Simulation summary

Calculations on marcasite-type ruthenium ditelluride with HSE06 with spin–orbit coupling yield a n$_{i}$(600 K) of 4.7e+15 cm⁻³ and a n$_{i}$(900 K) of 2.6e+17 cm⁻³.
Calculations on Y$_{2}$Au$_{3}$GaAl$_{4}$ (P$\bar{4}$m2, #115) with PBEsol with spin–orbit coupling yield a ρ (I ∥ a) at 300 K of 17 uOhm cm and an electrical resistivity along the c axis at 300 K of 45 uOhm cm.
With r2SCAN meta-GGA, we obtain for Zr$_{2}$InSb$_{2}$ (P4/mbm, #127) an average QTAIM charge of Zr of 1.31 e, an average QTAIM charge of In of -0.30 e and an average QTAIM charge of Sb of -1.16 e.
Calculations on WMo$_{2}$ (C2/m, #12) with r2SCAN meta-GGA yield a W-site V$_{zz}$ of -1.86 ×10²¹ V/m² and a η of the EFG at W of 0.02.
Calculations on Li$_{3}$HSe (Pm$\bar{3}$m, #221) with r2SCAN meta-GGA yield an energy offset between the first and second valence bands of 2.27 eV.
Calculations on Ni$_{2}$MnIn (I4/mmm, #139) with r2SCAN meta-GGA yield a magnetic moment of 1.23 μB per atom. In the lab, Ni2MnIn (Fm-3m) shows a saturation moment per atom of 1.1 μB.
With r2SCAN meta-GGA, we obtain for trivanadium tetrasulfide (V$_{3}$S$_{4}$) (P6$_{3}$/m, #176) (temperature: 600 K) a median phonon MFP for thermal transport of 18 nm, a v$_{median}$ of heat-carrying phonons of 3.0 km s⁻¹ and a median relaxation time τ of the heat carriers of 6.2 ps.
With r2SCAN+rVV10 shifted to the HSE06 gap, we obtain for InCrSe$_{3}$ (P2$_{1}$/m, #11) a calculated optical absorption onset relative to E$_{g}$ of 0.58 eV, a direct absorption edge (α = 10 μm⁻¹) of 2.04 eV, a direct optical absorption coefficient α at λ = 589 nm of 13 per μm and a limiting efficiency of a 0.5-micrometre-thick solar cell based on the direct absorption spectrum of 16.6 %.
With r2SCAN+rVV10, we obtain for Be$_{3}$Se$_{2}$S (Imm2, #44) a bulk modulus K of 87 GPa.
With HSE06 hybrid DFT, we obtain for Zr$_{4}$AuCu (I422, #97) an enthalpy of formation of -0.20 eV atom⁻¹.
Calculations on the (100) surface plane of NbW$_{8}$ (I4/mmm, #139) (slab thickness = 19.0 Å) with r2SCAN meta-GGA yield an average DOS within approximately ±0.2 eV of the Fermi level of 0.571 states/eV per atom.
With r2SCAN+rVV10, we obtain for C14H6CoKN2O8 (I41/a) a Pugh's ductility index (B/G) of 2.83, a longitudinal sound velocity of 3.97 km s⁻¹, a transverse wave speed c$_{T}$ of 1.95 km s⁻¹, an average speed of sound of 2.19 km s⁻¹, a Θ$_{D}$ of 299 K and a minimum lattice contribution to the thermal conductivity of 0.92 W/(m·K).
Calculations on CrP$_{2}$Se$_{6}$ (R3, #146) with r2SCAN+rVV10 yield a percent expansion of the a axis for 1% volume expansion of 0.17 and a per cent change in c-axis length for a unit-cell volume change of 1 per cent of 0.67.
Calculations on YTa$_{2}$Ni$_{2}$ (I4/mmm, #139) with DFT (PBEsol) yield a V/N of 17.5 A^3/atom.
Calculations on SrNi$_{2}$(PO$_{4}$)$_{2}$ (P$\bar{1}$, #2) with r2SCAN+U yield an elastic stiffness constant C$_{11}$ of 212 GPa, an elastic stiffness constant C$_{12}$ of 67.1 GPa, an elastic stiffness constant C$_{13}$ of 64.1 GPa, an elastic stiffness constant C$_{22}$ of 96.9 GPa, an elastic stiffness constant C$_{23}$ of 67.6 GPa and an elastic stiffness constant C$_{33}$ of 160 GPa.
Calculations on Fe$_{11}$CoB$_{24}$ (Cmc2$_{1}$, #36) with r2SCAN meta-GGA yield a bulk modulus K of 327 GPa.
Calculations on AgGaCl$_{3}$Br (P1, #1) with r2SCAN meta-GGA yield a minimum optical phonon frequency ω$_{min}$ at the Γ point (imaginary modes negative) of 26.69 cm^-1.
With rev-vdW-DF2, we obtain for Si24OSe47 (P1) a density ρ of 3.67 g/cm3 and a decomposition energy ΔE$_{d}$ (compound minus competing phases) of 30 meV/atom.
Calculations on Pb3SnTe4 (Pmn21) with r2SCAN+rVV10 yield a calculated slope of the minimum direct gap vs. ln(V/V$_{0}$) of 1.06 eV and a bulk modulus (K) of 19.1 GPa.
Calculations on Pu$_{2}$Br$_{4}$F (R$\bar{3}$m, #166) with r2SCAN+U yield a spontaneous magnetization of 0.63 T and a degree of spin polarisation at the Fermi energy of 100 %.
With r2SCAN meta-GGA, we obtain for ScPd6Al5 (Cmmm) a V/N of 14.8 A^3/atom.
With r2SCAN meta-GGA, we obtain for MgZrFe4 (F-43m) a minimum optical phonon frequency ω$_{min}$ at the Γ point (imaginary modes negative) of 124.7 cm^-1.
With r2SCAN meta-GGA, we obtain for Sr$_{2}$Zn$_{3}$Ga$_{5}$ (Ibam, #72) an interband part of Im ε(ω) at a photon energy of 3 eV of 16 and an interband part of Im ε(ω) at a photon energy of 5 eV of 5.3.
Calculations on V$_{2}$Pt$_{3}$Zn (P4/mmm, #123) with r2SCAN meta-GGA yield an elastic stiffness constant C$_{11}$ of 412 GPa, an elastic stiffness constant C$_{12}$ of 52.6 GPa, an elastic stiffness constant C$_{13}$ of 146 GPa, an elastic stiffness constant C$_{33}$ of 331 GPa, an elastic stiffness constant C$_{44}$ of 121 GPa and an elastic stiffness constant C$_{66}$ of 67.7 GPa.